| Formula | Symmetry | System | Theory | Remark | Result |
|---|---|---|---|---|---|
| AuGeP | C2 | - | r2SCAN | - | refractive index with the optical electric field at polar angle 52° from the z-axis and azimuthal angle 0° from the x-axis 3.660; refractive index with the optical electric field at polar angle 38° from the z-axis and azimuthal angle 180° from the x-axis 4.768; refractive index nb (E ∥ b) 4.856 |
| CuGe2P3 | Cc | - | HSE06 + spin-orbit coupling | - | largest principal value of the undoped σ/τ tensor at room temperature 1.2e-05 ×10¹⁸ per Ω m s; largest principal value of the undoped σ/τ tensor at 600 K 0.018 ×10¹⁸ per Ω m s; largest principal value of the undoped σ/τ tensor at 900 K 0.27 ×10¹⁸ per Ω m s; undoped electrical conductivity over relaxation time along the second principal axis at room temperature 3.9e-06 ×10¹⁸ per Ω m s; undoped electrical conductivity over relaxation time along the second principal axis at 600 K 0.0064 ×10¹⁸ per Ω m s; undoped electrical conductivity over relaxation time along the second principal axis at 900 K 0.10 ×10¹⁸ per Ω m s |
| VPt8 | I4/mmm | at 300 K | r2SCAN | metallic, and in good metals electrons carry most of the heat; the lattice part leaves out scattering by electrons, so may be too high | lattice thermal conductivity (κl) along [100] 3.8 W m-1 K-1; κph ∥ b 3.8 W m-1 K-1; phonon thermal conductivity parallel to c 5.0 W m-1 K-1 |
| CaTlTeI | R3m | sheet, 3 layers | r2SCAN+rVV10 | - | energy of cleavage 0.6 J m-2 |